Computed values

formula	space group	case	theory	remark	result
Al1 Ga3 In4 Sb8	P-4m2, No. 115	-	PET-OMat-S (machine-learned potential)	-	elastic constant C44 28.64 GPa; Poisson's ratio (Hill average) 0.273; Vickers hardness (empirical estimate) 3.228 GPa; longitudinal speed of sound in a polycrystal 3.622 km/s; transverse speed of sound in a polycrystal 2.025 km/s; elastic Debye temperature 208.7 K
Ba6BiSb2As	P21/c	-	r²SCAN+rVV10	-	elastic constant (C46) -0.7 GPa
Ag2GaAlSe4	I-4	Al vacancy	r²SCAN+rVV10 with HSE06 band edges	-	transition level above valence band (-2/-3) 1.43 eV; transition level below conduction band (-2/-3) 0.45 eV
Cu1 O3 Se1	C2/m, No. 12	-	r²SCAN+rVV10	-	elastic constant (C11) 35.3 GPa; elastic constant (C12) 39.3 GPa; elastic constant (C13) 22.7 GPa; elastic constant (C22) 134 GPa; elastic constant (C23) 24.0 GPa; elastic constant (C33) 41.6 GPa
FrAuS	Cmcm	-	r²SCAN+rVV10 shifted to the HSE06 gap	-	refractive index at long wavelengths 2.15; electronic permittivity 4.64; refractive index at 589 nm 2.26; birefringence at long wavelengths 0.335; birefringence at 589 nm 0.405; Abbe number 14
Ru8 W1	I4/mmm, No. 139	-	PBEsol	-	bulk modulus 339 GPa
Al1 O6 Sb1 Sn1	P-31c, No. 163	Sn antisite on the Sb site (SnSb)	HSE06	further charges may be stable	transition level above valence band (0/-1) 0.93 eV; transition level below conduction band (0/-1) 2.63 eV
InGeTe3	R-3	As on Te's site, in the growth that favours it most	r²SCAN+rVV10 with HSE06 band edges	-	formation energy with Fermi level at valence band top (charge +3) 0.62 eV; formation energy with Fermi level at valence band top (charge +2) 1.36 eV; formation energy with Fermi level at valence band top (charge +1) 0.51 eV; formation energy with Fermi level at valence band top (charge 0) 1.32 eV; formation energy with Fermi level at valence band top (charge -1) 1.37 eV
Cs2 F12 Na1 Rh3	R-3m, No. 166	-	HSE06	-	calculated band gap 3.37 eV
Nb4W2Mo3	P-3m1	-	MACE-MPA-0 (machine-learned potential)	without LO-TO splitting	top optical phonon 230 cm-1
Ba6PS2I3	C2/m	-	r²SCAN+rVV10	-	elastic constant (C46) 12.9 GPa
At1 Cl3	Cmc21, No. 36	-	r²SCAN+rVV10	-	highest phonon frequency 334 cm-1; highest longitudinal phonon frequency at gamma 334 cm-1; mean phonon frequency 134 cm-1; Debye temperature of the mean phonon frequency 258 K; widest phonon gap 38 cm-1; zero point energy 25.0 meV/atom
Ge1 Ni2 P1 Y1	I4mm, No. 107	As-for-Ge substitution (AsGe), 1 in 5	TASK	-	density of states within about 0.4 eV of the Fermi level 0.434 states/eV per atom
F3 Fr2 Tl1	Cmcm, No. 63	-	HSE06	-	calculated least direct gap 3.65 eV; calculated band gap with spin-orbit coupling 3.41 eV; calculated least direct gap with spin-orbit coupling 3.49 eV
B2 Cr1 Ga1 O6	R-3, No. 148	H-for-O substitution (HO), 1 in 24	AM05	-	net spin moment of the cell 13 μB; largest spin moment on one atom 3.515 μB
PtSnO4	I41md	at 300 K	r2SCAN	-	frequency below which heat is carried (50%) 84 cm-1; frequency below which heat is carried (90%) 181 cm-1